DFT results

Meep, on r2SCAN predicts that WRu3 in P-6m2 has a contrast of the mask's dense lines of 90.9 % and a mask's difference in best focus between two pitches of 13.9 nm.